sodium monouranate (Na2UO4) (Pbam)
functional: r2SCAN meta-GGA
vibrational free energy at 50 K: 55 meV atom⁻¹
vibrational free energy at 100 K: 52 meV atom⁻¹
vibrational free energy at 200 K: 41 meV atom⁻¹
vibrational free energy at 298 K: 20 meV atom⁻¹
vibrational free energy at 600 K: -80 meV atom⁻¹
vibrational free energy at 1000 K: -270 meV atom⁻¹

Li8PtO6 (R-3)
functional: r2SCAN meta-GGA
vibrational free energy at 50 K: 78 meV atom⁻¹
vibrational free energy at 100 K: 78 meV atom⁻¹
vibrational free energy at 200 K: 72 meV atom⁻¹
vibrational free energy at 298 K: 61 meV atom⁻¹
vibrational free energy at 600 K: -7 meV atom⁻¹
vibrational free energy at 1000 K: -152 meV atom⁻¹

Ba3SrSb2O9 (P-1)
functional: r2SCAN meta-GGA
vibrational free energy at 50 K: 54 meV atom⁻¹
vibrational free energy at 100 K: 51 meV atom⁻¹
vibrational free energy at 200 K: 36 meV atom⁻¹
vibrational free energy at 298 K: 13 meV atom⁻¹
vibrational free energy at 600 K: -96 meV atom⁻¹
vibrational free energy at 1000 K: -297 meV atom⁻¹

Ba2Ti6O13 (C2/m)
functional: r2SCAN+U
vibrational free energy at 50 K: 65 meV atom⁻¹
vibrational free energy at 100 K: 64 meV atom⁻¹
vibrational free energy at 200 K: 55 meV atom⁻¹
vibrational free energy at 298 K: 39 meV atom⁻¹
vibrational free energy at 600 K: -47 meV atom⁻¹
vibrational free energy at 1000 K: -216 meV atom⁻¹

C4H4BrN2NaO3 (C2/c)
functional: r2SCAN+rVV10
vibrational free energy at 50 K: 170 meV atom⁻¹
vibrational free energy at 100 K: 168 meV atom⁻¹
vibrational free energy at 200 K: 159 meV atom⁻¹
vibrational free energy at 298 K: 146 meV atom⁻¹
vibrational free energy at 600 K: 83 meV atom⁻¹
vibrational free energy at 1000 K: -42 meV atom⁻¹

Ir5Sn7 (I4mm)
functional: r2SCAN meta-GGA
vibrational free energy at 50 K: 24 meV atom⁻¹
vibrational free energy at 100 K: 18 meV atom⁻¹
vibrational free energy at 200 K: -5 meV atom⁻¹
vibrational free energy at 298 K: -40 meV atom⁻¹
vibrational free energy at 600 K: -192 meV atom⁻¹
vibrational free energy at 1000 K: -452 meV atom⁻¹

YMnSi (P4/nmm)
functional: r2SCAN meta-GGA
vibrational free energy at 50 K: 37 meV atom⁻¹
vibrational free energy at 100 K: 34 meV atom⁻¹
vibrational free energy at 200 K: 20 meV atom⁻¹
vibrational free energy at 298 K: -5 meV atom⁻¹
vibrational free energy at 600 K: -125 meV atom⁻¹
vibrational free energy at 1000 K: -341 meV atom⁻¹

AgGaSe2 (P-4m2)
functional: r2SCAN+rVV10
vibrational free energy at 50 K: 24 meV atom⁻¹
vibrational free energy at 100 K: 17 meV atom⁻¹
vibrational free energy at 200 K: -9 meV atom⁻¹
vibrational free energy at 298 K: -47 meV atom⁻¹
vibrational free energy at 600 K: -205 meV atom⁻¹
vibrational free energy at 1000 K: -475 meV atom⁻¹

SrZrSi2O7 (C2)
functional: r2SCAN meta-GGA
vibrational free energy at 50 K: 84 meV atom⁻¹
vibrational free energy at 100 K: 82 meV atom⁻¹
vibrational free energy at 200 K: 75 meV atom⁻¹
vibrational free energy at 298 K: 61 meV atom⁻¹
vibrational free energy at 600 K: -15 meV atom⁻¹
vibrational free energy at 1000 K: -169 meV atom⁻¹

Ge2TeS2 (Cc)
functional: r2SCAN+rVV10
vibrational free energy at 50 K: 31 meV atom⁻¹
vibrational free energy at 100 K: 25 meV atom⁻¹
vibrational free energy at 200 K: 2 meV atom⁻¹
vibrational free energy at 298 K: -32 meV atom⁻¹
vibrational free energy at 600 K: -178 meV atom⁻¹
vibrational free energy at 1000 K: -431 meV atom⁻¹

BaCoP2O7 (P-1)
functional: r2SCAN+U
vibrational free energy at 50 K: 87 meV atom⁻¹
vibrational free energy at 100 K: 85 meV atom⁻¹
vibrational free energy at 200 K: 75 meV atom⁻¹
vibrational free energy at 298 K: 59 meV atom⁻¹
vibrational free energy at 600 K: -22 meV atom⁻¹
vibrational free energy at 1000 K: -182 meV atom⁻¹

Sc2S3 (P-3m1)
functional: r2SCAN+rVV10
vibrational free energy at 50 K: 43 meV atom⁻¹
vibrational free energy at 100 K: 41 meV atom⁻¹
vibrational free energy at 200 K: 28 meV atom⁻¹
vibrational free energy at 298 K: 5 meV atom⁻¹
vibrational free energy at 600 K: -105 meV atom⁻¹
vibrational free energy at 1000 K: -309 meV atom⁻¹

Ca3V2Si3O12 (P-1)
functional: r2SCAN+U
vibrational free energy at 50 K: 83 meV atom⁻¹
vibrational free energy at 100 K: 82 meV atom⁻¹
vibrational free energy at 200 K: 77 meV atom⁻¹
vibrational free energy at 298 K: 65 meV atom⁻¹
vibrational free energy at 600 K: -4 meV atom⁻¹
vibrational free energy at 1000 K: -149 meV atom⁻¹

Ag5Mg3F12 (P-62m)
functional: r2SCAN meta-GGA
vibrational free energy at 50 K: 41 meV atom⁻¹
vibrational free energy at 100 K: 37 meV atom⁻¹
vibrational free energy at 200 K: 20 meV atom⁻¹
vibrational free energy at 298 K: -6 meV atom⁻¹
vibrational free energy at 600 K: -128 meV atom⁻¹
vibrational free energy at 1000 K: -348 meV atom⁻¹

Sn3PS4F3 (R3)
functional: r2SCAN meta-GGA
vibrational free energy at 50 K: 38 meV atom⁻¹
vibrational free energy at 100 K: 33 meV atom⁻¹
vibrational free energy at 200 K: 12 meV atom⁻¹
vibrational free energy at 298 K: -19 meV atom⁻¹
vibrational free energy at 600 K: -154 meV atom⁻¹
vibrational free energy at 1000 K: -392 meV atom⁻¹

BaZrSi2O7 (P21/c)
functional: r2SCAN meta-GGA
vibrational free energy at 50 K: 82 meV atom⁻¹
vibrational free energy at 100 K: 81 meV atom⁻¹
vibrational free energy at 200 K: 72 meV atom⁻¹
vibrational free energy at 298 K: 57 meV atom⁻¹
vibrational free energy at 600 K: -23 meV atom⁻¹
vibrational free energy at 1000 K: -181 meV atom⁻¹

BaAu (Pnma)
functional: r2SCAN meta-GGA
vibrational free energy at 50 K: 9 meV atom⁻¹
vibrational free energy at 100 K: -3 meV atom⁻¹
vibrational free energy at 200 K: -44 meV atom⁻¹
vibrational free energy at 298 K: -97 meV atom⁻¹
vibrational free energy at 600 K: -304 meV atom⁻¹
vibrational free energy at 1000 K: -639 meV atom⁻¹

distrontium cerate (Sr2CeO4) (Pbam)
functional: r2SCAN meta-GGA
vibrational free energy at 50 K: 48 meV atom⁻¹
vibrational free energy at 100 K: 45 meV atom⁻¹
vibrational free energy at 200 K: 33 meV atom⁻¹
vibrational free energy at 298 K: 11 meV atom⁻¹
vibrational free energy at 600 K: -94 meV atom⁻¹
vibrational free energy at 1000 K: -293 meV atom⁻¹

Na6CoS4 (P63mc)
functional: r2SCAN meta-GGA
vibrational free energy at 50 K: 32 meV atom⁻¹
vibrational free energy at 100 K: 29 meV atom⁻¹
vibrational free energy at 200 K: 11 meV atom⁻¹
vibrational free energy at 298 K: -17 meV atom⁻¹
vibrational free energy at 600 K: -146 meV atom⁻¹
vibrational free energy at 1000 K: -377 meV atom⁻¹

Sr2InGaO5 (Cmc2_1)
functional: r2SCAN meta-GGA
vibrational free energy at 50 K: 55 meV atom⁻¹
vibrational free energy at 100 K: 53 meV atom⁻¹
vibrational free energy at 200 K: 42 meV atom⁻¹
vibrational free energy at 298 K: 23 meV atom⁻¹
vibrational free energy at 600 K: -75 meV atom⁻¹
vibrational free energy at 1000 K: -261 meV atom⁻¹

CaAl6(SO4)4(OH)12 (R-3m)
functional: r2SCAN+rVV10
vibrational free energy at 50 K: 149 meV atom⁻¹
vibrational free energy at 100 K: 148 meV atom⁻¹
vibrational free energy at 200 K: 144 meV atom⁻¹
vibrational free energy at 298 K: 134 meV atom⁻¹
vibrational free energy at 600 K: 79 meV atom⁻¹
vibrational free energy at 1000 K: -39 meV atom⁻¹

CaGa2Te4 (Cccm)
functional: r2SCAN+rVV10
vibrational free energy at 50 K: 21 meV atom⁻¹
vibrational free energy at 100 K: 14 meV atom⁻¹
vibrational free energy at 200 K: -13 meV atom⁻¹
vibrational free energy at 298 K: -51 meV atom⁻¹
vibrational free energy at 600 K: -214 meV atom⁻¹
vibrational free energy at 1000 K: -489 meV atom⁻¹

SnIrSe (P21/c)
functional: r2SCAN meta-GGA
vibrational free energy at 50 K: 30 meV atom⁻¹
vibrational free energy at 100 K: 26 meV atom⁻¹
vibrational free energy at 200 K: 8 meV atom⁻¹
vibrational free energy at 298 K: -22 meV atom⁻¹
vibrational free energy at 600 K: -156 meV atom⁻¹
vibrational free energy at 1000 K: -394 meV atom⁻¹

cubic BAs (F-43m)
functional: r2SCAN meta-GGA
vibrational free energy at 50 K: 82 meV atom⁻¹
vibrational free energy at 100 K: 81 meV atom⁻¹
vibrational free energy at 200 K: 74 meV atom⁻¹
vibrational free energy at 298 K: 62 meV atom⁻¹
vibrational free energy at 600 K: -10 meV atom⁻¹
vibrational free energy at 1000 K: -158 meV atom⁻¹

BaS4O13 (C2/c)
functional: r2SCAN meta-GGA
vibrational free energy at 50 K: 96 meV atom⁻¹
vibrational free energy at 100 K: 93 meV atom⁻¹
vibrational free energy at 200 K: 82 meV atom⁻¹
vibrational free energy at 298 K: 64 meV atom⁻¹
vibrational free energy at 600 K: -20 meV atom⁻¹
vibrational free energy at 1000 K: -182 meV atom⁻¹

ordered PtSe0.25S0.75 (P-4m2)
functional: r2SCAN meta-GGA
vibrational free energy at 50 K: 42 meV atom⁻¹
vibrational free energy at 100 K: 38 meV atom⁻¹
vibrational free energy at 200 K: 22 meV atom⁻¹
vibrational free energy at 298 K: -3 meV atom⁻¹
vibrational free energy at 600 K: -123 meV atom⁻¹
vibrational free energy at 1000 K: -340 meV atom⁻¹

Ag(AsF6)2 (P-1)
functional: r2SCAN+rVV10
vibrational free energy at 50 K: 62 meV atom⁻¹
vibrational free energy at 100 K: 59 meV atom⁻¹
vibrational free energy at 200 K: 47 meV atom⁻¹
vibrational free energy at 298 K: 26 meV atom⁻¹
vibrational free energy at 600 K: -73 meV atom⁻¹
vibrational free energy at 1000 K: -260 meV atom⁻¹

LaInS3 (Pnma)
functional: r2SCAN meta-GGA
vibrational free energy at 50 K: 32 meV atom⁻¹
vibrational free energy at 100 K: 29 meV atom⁻¹
vibrational free energy at 200 K: 10 meV atom⁻¹
vibrational free energy at 298 K: -19 meV atom⁻¹
vibrational free energy at 600 K: -151 meV atom⁻¹
vibrational free energy at 1000 K: -386 meV atom⁻¹

Cu4SnP10 (R3m)
functional: r2SCAN meta-GGA
vibrational free energy at 50 K: 49 meV atom⁻¹
vibrational free energy at 100 K: 47 meV atom⁻¹
vibrational free energy at 200 K: 33 meV atom⁻¹
vibrational free energy at 298 K: 11 meV atom⁻¹
vibrational free energy at 600 K: -96 meV atom⁻¹
vibrational free energy at 1000 K: -296 meV atom⁻¹

Cu3TaTe3Se (R3m)
functional: r2SCAN+rVV10
vibrational free energy at 50 K: 25 meV atom⁻¹
vibrational free energy at 100 K: 19 meV atom⁻¹
vibrational free energy at 200 K: -5 meV atom⁻¹
vibrational free energy at 298 K: -40 meV atom⁻¹
vibrational free energy at 600 K: -191 meV atom⁻¹
vibrational free energy at 1000 K: -452 meV atom⁻¹

Nd2Cu2Cd (Cmmm)
functional: r2SCAN meta-GGA
vibrational free energy at 50 K: 17 meV atom⁻¹
vibrational free energy at 100 K: 10 meV atom⁻¹
vibrational free energy at 200 K: -20 meV atom⁻¹
vibrational free energy at 298 K: -62 meV atom⁻¹
vibrational free energy at 600 K: -234 meV atom⁻¹
vibrational free energy at 1000 K: -523 meV atom⁻¹